Simulation summary

formula  symmetry  method  maximum local magnetic moment [Bohr magnetons]  μ_0M_s [T]  abs((N_↑ − N_↓)/(N_↑ + N_↓)) at E_F [%]
Ni2VSe4  C2/m  r2SCAN+rVV10  1.58  0.00  0.0
CrRuO4  Cmmm  r2SCAN  1.95  0.03  64